MoN6W5 in P-6m2 by MACE-MPA-0 (machine-learned potential) => volume of the unit cell 118.3 Å³, number of atoms in the cell 12, volume per atom 9.857 Å³